DFT results

MACE-MPA-0 (machine-learned potential) predicts that Nb6W in C2/m has a cell volume V of 250.9 Å³ and a number of atoms in the cell of 14.
PET-MAD-S 1.6 (machine-learned potential) gives Ta3Sc2S6 in #155 a unit cell volume (hexagonal axes) of 583.7 Å³ and a number of atoms in the cell of 33.
DFT-LDA gives In3Ga3NAs5 in #6 a cell volume (Z = 1) of 270.0 Å³.
SG4 predicts that TeO3 in #167 has a volume of the unit cell (hexagonal axes, 24 atoms) of 280.7 Å³.
GGA-PBEsol predicts that MgZnSe2 in #160 has a volume of the unit cell (hexagonal axes) of 290.8 Å³ and a number of formula units Z of 3.
GGA-PBEsol predicts that Zr4Zn2O in P-1 has a cell volume V of 119.4 Å³ and a number of atoms in the cell of 7.
SCAN+rVV10 predicts that SiTe2 in #122 has a volume of the conventional unit cell (12 atoms) of 400.0 Å³ and a volume per atom of 33.34 Å³.
DFT-LDA gives Al4P3As in #38 a unit cell volume of 329.0 Å³ and a number of atoms in the cell of 16.
r2SCAN meta-GGA predicts that Zr9Co2P4 in #127 has a unit cell volume (Z = 2) of 537.0 Å³ and a volume per atom of 17.90 Å³.
r2SCAN+D3 gives B2 RuGa in #221 a unit cell volume of 26.62 Å³ and a number of atoms in the cell of 2.
GGA-PBEsol predicts that GaBO2S in #46 has a unit-cell volume (Z = 4) of 266.9 Å³.
HSE06 hybrid DFT predicts that ZrCr2SiC4 in #156 has a unit-cell volume (8 atoms) of 91.36 Å³.
vdW-DF-C09 gives CdCl2 in R-3m a cell volume (hexagonal axes) of 215.4 Å³, a number of atoms in the cell of 9 and a volume per atom of 23.93 Å³.
PET-OMat-S (machine-learned potential) gives Ga2AlP2Sb in #156 a volume of the unit cell of 141.9 Å³ and a number of formula units Z of 1.
r2SCAN meta-GGA predicts that BaCuZnF7 in #14 has a cell volume (40 atoms) of 517.6 Å³ and a volume per atom of 12.94 Å³.
r2SCAN meta-GGA gives Rb3Am(PO4)2 in #164 a volume of the unit cell (Z = 1) of 236.3 Å³ and a volume per atom of 16.88 Å³.
r2SCAN meta-GGA gives K2RhO3 in #71 a conventional cell volume of 202.1 Å³ and a number of formula units Z of 2.
r2SCAN meta-GGA predicts that Ba2Au6Ge in #164 has a unit-cell volume (Z = 1) of 211.0 Å³ and a volume per atom of 23.45 Å³.
PET-MAD-S 1.6 (machine-learned potential) predicts that Ba2Sr6Mg in #71 has a unit cell volume of 951.4 Å³ and a number of formula units Z of 2.
GGA-PBE gives GeHfO4 in #4 a conventional cell volume of 262.9 Å³ and a number of formula units Z of 2.
r2SCAN+rVV10 gives ThZn2 in #191 a unit-cell volume of 63.30 Å³ and a number of formula units Z of 1.
r2SCAN+D4 gives CuAuCl4 in #13 a volume of the conventional unit cell of 286.4 Å³ and a number of formula units Z of 2.
r2SCAN meta-GGA predicts that SnRuSbO6 in #102 has a cell volume of 207.9 Å³ and a number of formula units Z of 2.
r2SCAN meta-GGA gives BaMo3S3 in P63/m a cell volume of 289.9 Å³, a number of atoms in the cell of 14 and a volume per atom of 20.71 Å³.